Computed values

Compound, Symmetry, Functional, Result
SrCa₃Te₄, "Cmmm, No. 65", r²SCAN+SOC, undoped Seebeck coefficient with scattering by density of states (900 K) -64 μV/K
In₃AlN₄, "Cm, No. 8", r²SCANh, calculated band gap 1.37 eV